Calculations on CaBiCoO<sub>5</sub> in P2<sub>1</sub>/c, monoclinic with r²SCAN+U yield an electrons per atom (filled shells, Bi 6s) of 1.0, a band centre from the valence band top (filled shells, Bi 6s) of -8.96 eV, an electrons per atom (filled shells, Bi 6p) of 1.1, a band centre from the valence band top (filled shells, Bi 6p) of -4.04 eV, an electrons per atom (filled shells, Co 3d) of 6.8 and a band centre from the valence band top (filled shells, Co 3d) of -4.33 eV. With r²SCAN+U, we obtain for BaCu<sub>3</sub>Rh<sub>4</sub>O<sub>12</sub> in Im-3, cubic an electrons per atom (filled shells, O 2p) of 4.9 and a band centre from the Fermi level (filled shells, O 2p) of -3.89 eV. Calculations on CsPuIrO<sub>6</sub> in C2/m, monoclinic with r²SCAN+U yield an electrons per atom (filled shells, Cs 5p) of 5.9, a band centre from the Fermi level (filled shells, Cs 5p) of -7.50 eV, an electrons per atom (filled shells, Pu 6d) of 1.5, a band centre from the Fermi level (filled shells, Pu 6d) of -4.22 eV, an electrons per atom (filled shells, Pu 5f) of 4.8 and a band centre from the Fermi level (filled shells, Pu 5f) of -2.02 eV. Calculations on PtBr in R-3m, rhombohedral with r²SCAN+rVV10 yield an electrons per atom (filled shells, Pt 5d) of 8.7, a band centre from the valence band top (filled shells, Pt 5d) of -3.04 eV, an electrons per atom (filled shells, Br 4p) of 5.2 and a band centre from the valence band top (filled shells, Br 4p) of -4.21 eV. Calculations on Hf<sub>8</sub>FeZn<sub>2</sub> in C2/m, monoclinic with r²SCAN yield an electrons per atom (filled shells, Hf 5d) of 3.2, a band centre from the Fermi level (filled shells, Hf 5d) of -1.69 eV, an electrons per atom (filled shells, Fe 3d) of 6.9, a band centre from the Fermi level (filled shells, Fe 3d) of -1.63 eV, an electrons per atom (filled shells, Zn 3d) of 9.9 and a band centre from the Fermi level (filled shells, Zn 3d) of -7.35 eV. With r²SCAN, we obtain for CuIn2SbO6 in R3 an electrons per atom (filled shells, Sb 5s) of 0.8, a band centre from the Fermi level (filled shells, Sb 5s) of -10.09 eV, an electrons per atom (filled shells, Sb 5p) of 1.1, a band centre from the Fermi level (filled shells, Sb 5p) of -6.72 eV, an electrons per atom (filled shells, O 2p) of 5.0 and a band centre from the Fermi level (filled shells, O 2p) of -4.82 eV. With r²SCAN, we obtain for Ca<sub>6</sub>MgZn in I4/mmm, tetragonal an electrons per atom (filled shells, Zn 3d) of 10 and a band centre from the Fermi level (filled shells, Zn 3d) of -7.00 eV. With r²SCAN, we obtain for CeAcB12 in P4/mmm an electrons per atom (filled shells, Ce 5d) of 1.6, a band centre from the Fermi level (filled shells, Ce 5d) of -4.68 eV, an electrons per atom (filled shells, Ce 4f) of 1.3, a band centre from the Fermi level (filled shells, Ce 4f) of -0.57 eV, an electrons per atom (filled shells, Ac 6d) of 1.7 and a band centre from the Fermi level (filled shells, Ac 6d) of -5.55 eV. Calculations on K<sub>3</sub>LaTe<sub>2</sub>O<sub>9</sub> in P6<sub>3</sub>/mmc, hexagonal with r²SCAN yield an electrons per atom (filled shells, K 3p) of 6.0, a band centre from the valence band top (filled shells, K 3p) of -11.74 eV, an electrons per atom (filled shells, La 5d) of 1.2, a band centre from the valence band top (filled shells, La 5d) of -2.74 eV, an electrons per atom (filled shells, La 4f) of 0.2 and a band centre from the valence band top (filled shells, La 4f) of -1.79 eV. Calculations on Y<sub>2</sub>AgGa in Fm-3m, cubic with r²SCAN yield an electrons per atom (filled shells, Y 4d) of 2.0, a band centre from the Fermi level (filled shells, Y 4d) of -2.15 eV, an electrons per atom (filled shells, Ag 4d) of 9.7, a band centre from the Fermi level (filled shells, Ag 4d) of -5.32 eV, an electrons per atom (filled shells, Ga 4s) of 1.2 and a band centre from the Fermi level (filled shells, Ga 4s) of -6.33 eV. With r²SCAN, we obtain for Ca<sub>2</sub>YbSbO<sub>6</sub> in Pc, monoclinic an electrons per atom (filled shells, Sb 5p) of 1.1, a band centre from the valence band top (filled shells, Sb 5p) of -4.20 eV, an electrons per atom (filled shells, O 2p) of 5.1 and a band centre from the valence band top (filled shells, O 2p) of -1.91 eV. With r²SCAN+U, we obtain for MgV<sub>8</sub>(PO<sub>4</sub>)<sub>12</sub> in P1, triclinic an electrons per atom (filled shells, V 3d) of 2.9, a band centre from the valence band top (filled shells, V 3d) of -4.23 eV, an electrons per atom (filled shells, P 3p) of 1.0, a band centre from the valence band top (filled shells, P 3p) of -6.25 eV, an electrons per atom (filled shells, O 2p) of 5.0 and a band centre from the valence band top (filled shells, O 2p) of -4.03 eV. Calculations on Ru<sub>4</sub>Rh<sub>4</sub>Pt in I4/mmm, tetragonal with r²SCAN yield an electrons per atom (filled shells, Ru 4d) of 7.1, a band centre from the Fermi level (filled shells, Ru 4d) of -3.27 eV, an electrons per atom (filled shells, Rh 4d) of 8.2, a band centre from the Fermi level (filled shells, Rh 4d) of -3.11 eV, an electrons per atom (filled shells, Pt 5d) of 8.8 and a band centre from the Fermi level (filled shells, Pt 5d) of -3.93 eV. With r²SCAN, we obtain for cubic SiAs<sub>2</sub> an electrons per atom (filled shells, Si 3p) of 2.5, an electrons per atom (filled shells, As 4s) of 1.6, a band centre from the Fermi level (filled shells, As 4s) of -11.18 eV, an electrons per atom (filled shells, As 4p) of 3.4 and a band centre from the Fermi level (filled shells, As 4p) of -3.89 eV. Calculations on HfTa<sub>2</sub>Al<sub>2</sub> in P4/mbm, tetragonal with r²SCAN yield an electrons per atom (filled shells, Hf 5d) of 3.0, a band centre from the Fermi level (filled shells, Hf 5d) of -1.64 eV, an electrons per atom (filled shells, Ta 5d) of 4.2, a band centre from the Fermi level (filled shells, Ta 5d) of -1.69 eV, an electrons per atom (filled shells, Al 3p) of 2.3 and a band centre from the Fermi level (filled shells, Al 3p) of -2.78 eV. With r²SCAN, we obtain for K<sub>3</sub>YSi<sub>2</sub>O<sub>7</sub> in P6<sub>3</sub>/mmc, hexagonal an electrons per atom (filled shells, K 3p) of 6.0, a band centre from the valence band top (filled shells, K 3p) of -12.02 eV, an electrons per atom (filled shells, Y 4d) of 1.2, a band centre from the valence band top (filled shells, Y 4d) of -2.71 eV, an electrons per atom (filled shells, Si 3p) of 0.9 and a band centre from the valence band top (filled shells, Si 3p) of -3.70 eV. With r²SCAN, we obtain for Sc2CrTeO8 in Cmmm an electrons per atom (filled shells, Sc 3d) of 1.1, a band centre from the valence band top (filled shells, Sc 3d) of -3.44 eV, an electrons per atom (filled shells, Cr 3d) of 3.9, a band centre from the valence band top (filled shells, Cr 3d) of -2.97 eV, an electrons per atom (filled shells, Te 5s) of 0.7 and a band centre from the valence band top (filled shells, Te 5s) of -10.14 eV. With r²SCAN, we obtain for CaZnF<sub>4</sub> in P2<sub>1</sub>/c, monoclinic an electrons per atom (filled shells, Zn 3d) of 10, a band centre from the valence band top (filled shells, Zn 3d) of -2.79 eV, an electrons per atom (filled shells, F 2p) of 5.8 and a band centre from the valence band top (filled shells, F 2p) of -2.32 eV. Calculations on Zr4RhAl in I422 with r²SCAN yield an electrons per atom (filled shells, Zr 4d) of 3.0, a band centre from the Fermi level (filled shells, Zr 4d) of -1.38 eV, an electrons per atom (filled shells, Rh 4d) of 8.3, a band centre from the Fermi level (filled shells, Rh 4d) of -2.99 eV, an electrons per atom (filled shells, Al 3p) of 2.4 and a band centre from the Fermi level (filled shells, Al 3p) of -2.17 eV. Calculations on Au2 Ce1 Si2 in I4/mmm with r²SCAN yield an electrons per atom (filled shells, Si 3p) of 3.0 and a band centre from the Fermi level (filled shells, Si 3p) of -3.99 eV. With r²SCAN, we obtain for Ti<sub>2</sub>PdPtZn<sub>4</sub> in P-4m2, tetragonal an electrons per atom (filled shells, Zn 3d) of 10 and a band centre from the Fermi level (filled shells, Zn 3d) of -7.50 eV. With r²SCAN, we obtain for Ba<sub>2</sub>Pd<sub>3</sub>Ga<sub>4</sub>Ge in P-4m2, tetragonal an electrons per atom (filled shells, Ba 5p) of 5.9, a band centre from the Fermi level (filled shells, Ba 5p) of -13.41 eV, an electrons per atom (filled shells, Pd 4d) of 9.4, a band centre from the Fermi level (filled shells, Pd 4d) of -3.17 eV, an electrons per atom (filled shells, Ga 4s) of 1.3 and a band centre from the Fermi level (filled shells, Ga 4s) of -6.10 eV. With r²SCAN, we obtain for HfFe<sub>4</sub>Al<sub>8</sub> in I4/mmm, tetragonal an electrons per atom (filled shells, Hf 5d) of 3.2, a band centre from the Fermi level (filled shells, Hf 5d) of -2.49 eV, an electrons per atom (filled shells, Fe 3d) of 7.0, a band centre from the Fermi level (filled shells, Fe 3d) of -2.31 eV, an electrons per atom (filled shells, Al 3p) of 2.3 and a band centre from the Fermi level (filled shells, Al 3p) of -4.06 eV. Calculations on Tl4Bi2S5 in Pnma with r²SCAN+rVV10 yield an electrons per atom (filled shells, Tl 6s) of 1.8, a band centre from the valence band top (filled shells, Tl 6s) of -4.46 eV, an electrons per atom (filled shells, Tl 6p) of 1.1, an electrons per atom (filled shells, Bi 6s) of 1.9, a band centre from the valence band top (filled shells, Bi 6s) of -10.04 eV and an electrons per atom (filled shells, Bi 6p) of 2.2.